DFT results

* Ga2Si2O7 in C2/m, #12: r²SCAN (remark: without LO-TO splitting) highest phonon wavenumber at q = 0 (without LO–TO splitting) 1234 cm^-1
* SrLu2S4 in Fd-3m, #227: r²SCAN lowest zone-center optical phonon frequency (negative if imaginary) 54.87 cm^-1, ε∞ (isotropic average) 4.641, polarization-averaged long-wavelength refractive index 2.154, linear birefringence (e-ray index minus o-ray index) 0.000